Formula & Space group & Method & Formation energy from the elements [eV per atom] \\
\hline
Al2Si3U3 & No. 108 & r²SCAN & -0.37 \\
CdCl2Cs2O6V2 & No. 8 & r²SCAN & -2.31 \\